Computed values

CsGaZrBr6 [P-31c] by r²SCAN+rVV10 -> E_above_hull 92 meV per atom, E_coh per atom 3.53 eV/atom, ρ 3.54 g/cc
ScGdLi2F8 [#82] by r2SCAN -> E_above_hull 8 meV per atom, E_coh per atom 5.46 eV/atom, ρ 4.48 g/cc
Pu2ScTl3Te6 [#12] by r²SCAN+rVV10 -> E_above_hull 4 meV per atom, E_coh per atom 3.86 eV/atom, ρ 7.77 g/cc, heat of formation with spin-orbit effects included -1.000 eV/atom
AlBaSi4O3N5 [#36] by r2SCAN -> E_above_hull 40 meV per atom, E_coh per atom 6.07 eV/atom, ρ 3.62 g/cc
HfCu2Na2Se4 [#12] by r2SCAN -> E_above_hull 16 meV per atom, E_coh per atom 4.00 eV/atom, ρ 5.92 g/cc, heat of formation with spin-orbit effects included -1.064 eV/atom
ordered Sn0.8Ge0.2Te [#79] by r²SCAN+rVV10 -> E_above_hull 15 meV per atom, E_coh per atom 3.27 eV/atom, ρ 6.37 g/cc, heat of formation with spin-orbit effects included -0.214 eV/atom
Tl2LiAsF6 [#225] by r2SCAN -> E_above_hull 89 meV per atom, E_coh per atom 3.61 eV/atom, ρ 6.82 g/cc, heat of formation with spin-orbit effects included -2.184 eV/atom
K2Pb2Se2S [C2/m] by r²SCAN+rVV10 -> E_above_hull 113 meV per atom, E_coh per atom 3.24 eV/atom, ρ 4.93 g/cc, heat of formation with spin-orbit effects included -0.828 eV/atom
KRb2CsCl4 [#10] by r²SCAN+rVV10 -> E_above_hull 28 meV per atom, E_coh per atom 3.35 eV/atom, ρ 2.82 g/cc
C10H13NOS [#2] by r²SCAN+rVV10 -> E_above_hull 145 meV per atom, E_coh per atom 4.69 eV/atom, ρ 1.34 g/cc
C6H16Cl2CuN8O2S2 [P21/c] by r²SCAN+rVV10 -> E_above_hull 212 meV per atom, E_coh per atom 4.08 eV/atom, ρ 1.89 g/cc
CuBiF6 [#225] by r²SCAN+U -> E_above_hull 53 meV per atom, ρ 4.62 g/cc, heat of formation with spin-orbit effects included -1.977 eV/atom
BiCa4AsO [#107] by r2SCAN -> E_above_hull 2 meV per atom, E_coh per atom 4.17 eV/atom, ρ 4.39 g/cc, heat of formation with spin-orbit effects included -1.829 eV/atom
Rb2NaAsBr6 [P21/c] by r²SCAN+rVV10 -> E_above_hull 28 meV per atom, E_coh per atom 2.83 eV/atom, ρ 3.90 g/cc
Pu(OH)2Cl [P21/m] by r2SCAN -> E_above_hull 0.0 meV per atom, E_coh per atom 4.62 eV/atom, ρ 6.86 g/cc, heat of formation with spin-orbit effects included -2.119 eV/atom
FrRb3I4 [Cmmm] by r²SCAN+rVV10 -> E_above_hull 21 meV per atom, ρ 3.98 g/cc, heat of formation with spin-orbit effects included -1.685 eV/atom
Y2O3 [#11] by r2SCAN -> E_above_hull 41 meV per atom, E_coh per atom 7.18 eV/atom, ρ 5.36 g/cc; vs observed: Y2O3 (Ia-3): cohesive energy 7.257 eV per atom (heats of formation); Y2O3 (cubic, Ia-3): density 5.03 g/cm³ (X-ray density)
C17H15ClO3S [#2] by r²SCAN+rVV10 -> E_above_hull 207 meV per atom, E_coh per atom 5.01 eV/atom, ρ 1.56 g/cc
YNaP2S6 [#2] by r2SCAN -> E_above_hull 0.0 meV per atom, E_coh per atom 4.06 eV/atom, ρ 2.68 g/cc
Rb6I5Cl [#12] by r²SCAN+rVV10 -> E_above_hull 12 meV per atom, E_coh per atom 2.92 eV/atom, ρ 3.54 g/cc, heat of formation with spin-orbit effects included -1.782 eV/atom
GaLa3Se6 [#36] by r²SCAN+rVV10 -> E_above_hull 20 meV per atom, E_coh per atom 5.12 eV/atom, ρ 5.46 g/cc
Pd2CsF5 [#74] by r2SCAN -> E_above_hull 0.0 meV per atom, E_coh per atom 3.54 eV/atom, ρ 5.32 g/cc
Cu2EuSiS4 [#121] by r2SCAN -> E_above_hull 28 meV per atom, E_coh per atom 4.33 eV/atom, ρ 4.67 g/cc
Zr4Ag2K3F23 [#14] by r2SCAN -> E_above_hull 2 meV per atom, E_coh per atom 5.00 eV/atom, ρ 4.23 g/cc
Co2Sr2O5 [#1] by r²SCAN+U -> E_above_hull 17 meV per atom, ρ 5.24 g/cc
Al2O3 [#14] by r2SCAN -> E_above_hull 109 meV per atom, E_coh per atom 6.34 eV/atom, ρ 3.22 g/cc; vs observed: Al2O3 (corundum, R-3c): density 4 g/cm³ (ruby); Al2O3 (phase not stated): cohesive energy 3076 kJ/mol (298 K, standard enthalpy of atomisation)
Cs2Hg2NpSe5 [P2/c] by r²SCAN+rVV10 -> E_above_hull 0.0 meV per atom, E_coh per atom 3.26 eV/atom, ρ 6.56 g/cc, heat of formation with spin-orbit effects included -1.119 eV/atom
In2HgICl [#12] by r²SCAN+rVV10 -> E_above_hull 53 meV per atom, E_coh per atom 2.32 eV/atom, ρ 6.12 g/cc, heat of formation with spin-orbit effects included -0.544 eV/atom
C18H15N5O [#2] by r²SCAN+rVV10 -> E_above_hull 200 meV per atom, E_coh per atom 5.20 eV/atom, ρ 1.43 g/cc
Bi2CuF12 [P-1] by r²SCAN+U+rVV10 -> E_above_hull 0.0 meV per atom, ρ 5.92 g/cc, heat of formation with spin-orbit effects included -1.900 eV/atom
Na2NiN6H14 [#87] by r²SCAN+rVV10 -> E_above_hull 0.0 meV per atom, E_coh per atom 3.35 eV/atom, ρ 1.70 g/cc
Ga3RbI4 [#65] by r²SCAN+rVV10 -> E_above_hull 158 meV per atom, E_coh per atom 2.57 eV/atom, ρ 4.37 g/cc, heat of formation with spin-orbit effects included -0.587 eV/atom